Within r2SCAN+D3(BJ), 2H-niobium diselenide (remark: doubtful: a label or description may not fit the structure that was computed) is found to have a formation energy from the elements of -0.98 eV/atom.